DFT results

trigonal YScC [P3m1] by r2SCAN+rVV10 → atomization energy per atom 5.85 eV/atom, crystal density 3.95 g/cc
monoclinic ordered Ba1.5Sr0.5Ag [C2/m] by r2SCAN → atomization energy per atom 2.45 eV/atom, crystal density 4.31 g/cc